| Compound | Space group | Functional | Remark | Magnetic moment per formula unit [μB] |
|---|---|---|---|---|
| CsLiF₂ | C2/c, #15 | r2SCAN | - | 0.00 |
| TiMo2TaO8 | P-6m2 | r2SCAN+rVV10 | another spin order may be lower | 0.78 |
| PaPt₂In | P2₁/m, #11 | r2SCAN | - | 0.00 |
| YOI | P4/nmm, #129 | r2SCAN+D4 | - | 0.00 |
| CaGeN₂ | I4̄2d, #122 | r2SCAN | - | 0.00 |
| Sc₁₀Se₁₉ | P4₂/n, #86 | r2SCAN+rVV10 | - | 0.00 |
| FePd₂Ag | P4/mmm, #123 | WC | other calculations of this phase find no net moment | 3.51 |
| TiTc2Sb | Fm-3m | r2SCAN | - | 0.00 |